Calculated properties

Mg3Zn3Se5Te [P3m1] / PET-OMat-S (machine-learned potential) / elastic stiffness constant C44 16.57 GPa / Poisson's ratio (Hill) 0.320 / longitudinal sound velocity vl (polycrystalline) 4.161 km/s / transverse wave speed cT in a polycrystalline solid 2.141 km/s / Debye temperature from elastic constants 240.1 K
CoNi5Si3 [I-4m2] / PET-OMat-S (machine-learned potential) / elastic stiffness constant C44 66.83 GPa / Poisson's ratio (Hill) 0.342 / longitudinal sound velocity vl (polycrystalline) 6.351 km/s / transverse wave speed cT in a polycrystalline solid 3.116 km/s / Debye temperature from elastic constants 450.6 K
HfAgSi2 [P4/nmm], on the lattice of HfCuSi2 / SevenNet-l3i5 (machine-learned potential) / elastic stiffness constant C44 59.20 GPa / Poisson's ratio (Hill) 0.370 / longitudinal sound velocity vl (polycrystalline) 5.585 km/s / transverse wave speed cT in a polycrystalline solid 2.536 km/s / Debye temperature from elastic constants 343.1 K
ordered Cd0.25Zn0.75Se0.75Te0.25 [P3m1] / SevenNet-0 (machine-learned potential) / elastic stiffness constant C44 6.98 GPa / Poisson's ratio (Hill) 0.395 / longitudinal sound velocity vl (polycrystalline) 3.404 km/s / transverse wave speed cT in a polycrystalline solid 1.421 km/s / Debye temperature from elastic constants 160.6 K
MgZrIrMn [F-43m] / HISS / elastic stiffness constant C44 99.00 GPa / highest spin moment of any atom 4.448 Bohr magnetons / Poisson's ratio (Hill) 0.292
Ni2AuSn [Fm-3m] / GGA-PBEsol / elastic stiffness constant C44 75.92 GPa / Poisson's ratio (Hill) 0.416
Au8Al [I4/mmm] / EAM (force field) / elastic stiffness constant C44 38.93 GPa / Poisson's ratio (Hill) 0.418 / longitudinal sound velocity vl (polycrystalline) 3.269 km/s / transverse wave speed cT in a polycrystalline solid 1.229 km/s / Debye temperature from elastic constants 161.5 K
AcCuSeO6 [P312] / GGA-PBEsol / elastic stiffness constant C44 58.58 GPa / Poisson's ratio (Hill) 0.332 / longitudinal sound velocity vl (polycrystalline) 5.576 km/s / transverse wave speed cT in a polycrystalline solid 2.796 km/s / Debye temperature from elastic constants 398.0 K
CdBe6S7 [R3m] / PET-MAD-S 1.6+D3(BJ) (machine-learned potential) / elastic stiffness constant C44 43.78 GPa / Poisson's ratio (Hill) 0.251 / longitudinal sound velocity vl (polycrystalline) 7.312 km/s / transverse wave speed cT in a polycrystalline solid 4.218 km/s / Debye temperature from elastic constants 559.3 K
Ag2AuZn3 [R-3m] / MACE-MPA-0 (machine-learned potential) / elastic stiffness constant C44 33.14 GPa / Poisson's ratio (Hill) 0.341 / longitudinal sound velocity vl (polycrystalline) 3.569 km/s / transverse wave speed cT in a polycrystalline solid 1.752 km/s / Debye temperature from elastic constants 229.6 K
ordered Na0.5Li0.5PbCl3 [R3] / MACE-MPA-0 (machine-learned potential) / elastic stiffness constant C44 9.14 GPa / Poisson's ratio (Hill) 0.316 / longitudinal sound velocity vl (polycrystalline) 2.649 km/s / transverse wave speed cT in a polycrystalline solid 1.375 km/s / Debye temperature from elastic constants 151.3 K
ScAgTe2 [P-3m1] / PET-OMAD-S (machine-learned potential) / elastic stiffness constant C44 25.61 GPa / Poisson's ratio (Hill) 0.316 / longitudinal sound velocity vl (polycrystalline) 3.662 km/s / transverse wave speed cT in a polycrystalline solid 1.901 km/s / Debye temperature from elastic constants 216.2 K
RuRh2Pd [P4/mmm] / MACE-MPA-0 (machine-learned potential) / elastic stiffness constant C44 154.5 GPa / Poisson's ratio (Hill) 0.279 / longitudinal sound velocity vl (polycrystalline) 5.922 km/s / transverse wave speed cT in a polycrystalline solid 3.281 km/s / Debye temperature from elastic constants 447.8 K
Zn2ScSn [P4/mmm] / PET-OMat-S (machine-learned potential) / elastic stiffness constant C44 35.77 GPa / Poisson's ratio (Hill) 0.255 / longitudinal sound velocity vl (polycrystalline) 4.227 km/s / transverse wave speed cT in a polycrystalline solid 2.424 km/s / Debye temperature from elastic constants 301.7 K
Mg2LaS3 [P-3m1] / PET-OMat-S (machine-learned potential) / elastic stiffness constant C44 45.41 GPa / Poisson's ratio (Hill) 0.270 / longitudinal sound velocity vl (polycrystalline) 5.679 km/s / transverse wave speed cT in a polycrystalline solid 3.187 km/s / Debye temperature from elastic constants 386.2 K
PtNi3Cu2 [P-3m1] / PET-OMat-S (machine-learned potential) / elastic stiffness constant C44 60.34 GPa / Poisson's ratio (Hill) 0.318 / longitudinal sound velocity vl (polycrystalline) 4.975 km/s / transverse wave speed cT in a polycrystalline solid 2.571 km/s / Debye temperature from elastic constants 374.6 K
Mo2CrMn3 [R-3m] / MACE-MPA-0 (machine-learned potential) / elastic stiffness constant C44 88.31 GPa / Poisson's ratio (Hill) 0.314 / longitudinal sound velocity vl (polycrystalline) 6.059 km/s / transverse wave speed cT in a polycrystalline solid 3.153 km/s / Debye temperature from elastic constants 448.8 K
Sr2PtAgN [P4/mmm] / PET-OMAD-S (machine-learned potential) / elastic stiffness constant C44 20.11 GPa / Poisson's ratio (Hill) 0.290 / longitudinal sound velocity vl (polycrystalline) 3.748 km/s / transverse wave speed cT in a polycrystalline solid 2.040 km/s / Debye temperature from elastic constants 242.0 K
Zr2TiNbGe2 [P-4m2] / PET-OMat-S (machine-learned potential) / elastic stiffness constant C44 79.44 GPa / Poisson's ratio (Hill) 0.358
strontium metaniobate (SrNb2O6) [P-31m] / PET-OMat-S+D3(BJ) (machine-learned potential) / elastic stiffness constant C44 37.98 GPa / highest phonon frequency at q = 0 for the cell used in the calculation 715.4 cm⁻¹ / Poisson's ratio (Hill) 0.313 / longitudinal sound velocity vl (polycrystalline) 5.685 km/s / transverse wave speed cT in a polycrystalline solid 2.964 km/s / Debye temperature from elastic constants 403.9 K
AgRh7 [R-3m] / SevenNet-l3i5 (machine-learned potential) / elastic stiffness constant C44 42.81 GPa / Poisson's ratio (Hill) 0.356 / longitudinal sound velocity vl (polycrystalline) 5.068 km/s / transverse wave speed cT in a polycrystalline solid 2.396 km/s / Debye temperature from elastic constants 327.7 K
BeHg3S4 [P-43m] / GGA-PBEsol / elastic stiffness constant C44 32.29 GPa / Poisson's ratio (Hill) 0.348 / longitudinal sound velocity vl (polycrystalline) 3.757 km/s / transverse wave speed cT in a polycrystalline solid 1.812 km/s / Debye temperature from elastic constants 216.7 K
TiNbPd2 [P4/mmm] / MACE-MPA-0 (machine-learned potential) / elastic stiffness constant C44 81.27 GPa / Poisson's ratio (Hill) 0.362
CsFeF6 [R-3m] / SevenNet-0 (machine-learned potential) / elastic stiffness constant C44 0.96 GPa / Poisson's ratio (Hill) 0.384 / longitudinal sound velocity vl (polycrystalline) 1.925 km/s / transverse wave speed cT in a polycrystalline solid 0.834 km/s / Debye temperature from elastic constants 106.8 K